Compound  Symmetry  Theory  Result
Hf2Zr2O  P4/mmm  r2SCAN  unit cell volume 92.40 Å³; number of atoms in the cell 5
PtSbAs  P213  r2SCANh  conventional cell volume (Z = 4) 242.5 Å³; volume per atom 20.21 Å³
cubic InNbO<sub>4</sub> (indium niobate)  F-43m  WC  unit cell volume (Z = 4) 706.1 Å³
tetragonal BeCN<sub>2</sub>  I-4m2  HSE06  unit cell volume (Z = 2) 75.68 Å³; volume per atom 9.460 Å³
monoclinic Cu<sub>2</sub>ZnSnTe<sub>2</sub>Se<sub>2</sub>  C2  r2SCAN+rVV10  unit cell volume 406.1 Å³; number of formula units Z 2
Ba2Ag6As5  I4/mmm  r2SCAN  volume of the conventional unit cell (26 atoms) 591.5 Å³
Hf3Co3GeSi2  P-62m  SevenNet-0 (machine-learned potential)  unit cell volume (Z = 1) 132.9 Å³; volume per atom 14.77 Å³
Te  P41  BEEF-vdW  volume of the conventional unit cell (4 atoms) 160.8 Å³
triclinic WSI<sub>4</sub>  P-1  LDA  volume of the unit cell 369.7 Å³; number of atoms in the cell 12
trigonal Mg<sub>2</sub>Zn<sub>2</sub>S<sub>3</sub>Se  P3m1  LDA  unit cell volume 167.3 Å³; number of atoms in the cell 8
tetragonal Lu<sub>2</sub>WO<sub>6</sub>  I-42m  rev-vdW-DF2+U  conventional cell volume 246.7 Å³; number of atoms in the cell 18
monoclinic ordered TeI<sub>0.5</sub>Br<sub>0.5</sub>  Cm  r2SCAN+rVV10  conventional cell volume (16 atoms) 595.5 Å³; volume per atom 37.22 Å³
tetragonal FePt<sub>2</sub>  I4/mmm  r2SCAN  conventional cell volume (Z = 2) 86.22 Å³
KErPo2  P6_3/mmc, No. 194  PBEsol  unit-cell volume (8 atoms) 296.1 Å³
tetragonal La<sub>3</sub>Mg<sub>2</sub>Al  P4/mmm  r2SCAN  unit-cell volume (Z = 1) 181.7 Å³
cubic W (tungsten)  Pm-3n  MACE-MPA-0 (machine-learned potential)  unit cell volume (8 atoms) 129.3 Å³